Computed values

Al<sub>4</sub>PSbAs<sub>2</sub> (space group #82) by PET-OMAD-S (machine-learned potential) => conventional cell volume 378.1 Å³, number of formula units Z 2
Mg<sub>2</sub>Na<sub>3</sub>SbS<sub>6</sub> (space group #12) by DFT (r2SCAN) => conventional cell volume 479.5 Å³, number of atoms in the cell 24, volume per atom 19.98 Å³
Ni<sub>2</sub>Pd (space group #71) by PET-OMat-S (machine-learned potential) => conventional cell volume (6 atoms) 74.44 Å³, volume per atom 12.41 Å³
ordered PtGe<sub>0.5</sub>Si<sub>0.5</sub> (space group #31) by PET-OMAD-S (machine-learned potential) => conventional cell volume 124.0 Å³, number of atoms in the cell 8, volume per atom 15.50 Å³
ordered Si<sub>0.5</sub>Ge<sub>1.5</sub>N<sub>2</sub>O (space group #1) by MACE-MPA-0+D3(BJ) (machine-learned potential) => conventional cell volume (10 atoms) 133.7 Å³
AlAu (space group #62) by r2SCAN+SOC => conventional cell volume 137.1 Å³, number of atoms in the cell 8
ilmenite-type NbLiO<sub>3</sub> (space group #148) by DFT (r2SCAN) => conventional cell volume (hexagonal axes, 30 atoms) 334.2 Å³, volume per atom 11.14 Å³
LiNi8O9 (space group R-3) by DFT (r2SCAN) => conventional cell volume (hexagonal axes) 478.4 Å³, number of atoms in the cell 54, volume per atom 8.860 Å³